Computed values

| crystal | space group | theory | remark | result |
|---|---|---|---|---|
| Cu4TiS4 | I-42m | r2SCAN | signs depend on the cell's orientation | r41 -4.65 pm/V; r63 -4.64 pm/V |
| Nd3GaO6 (neodymium gallium oxide) | #36 | r2SCAN | signs depend on the cell's orientation | r33 2.00 pm/V; r51 -1.33 pm/V; r23 -1.32 pm/V; r13 -1.22 pm/V; r42 -0.91 pm/V |
| calcium silicon nitride (CaSiN2) | #122 | r2SCAN | signs depend on the cell's orientation | r63 -3.13 pm/V; r41 -1.69 pm/V |
| Al2Cu2Se3S | #5 | r2SCAN | signs depend on the cell's orientation | r63 -0.47 pm/V; r52 -0.41 pm/V |
| GaPO2S2 | C2 | r2SCAN | signs depend on the cell's orientation | r61 -2.67 pm/V; r32 2.19 pm/V; r41 1.84 pm/V; r43 1.37 pm/V; r12 -1.29 pm/V; r22 -0.79 pm/V |
| MgHgCd2S4 | I-42m | r2SCAN and r2SCAN+rVV10 | signs depend on the cell's orientation | r63 -5.49 pm/V; r41 -4.16 pm/V |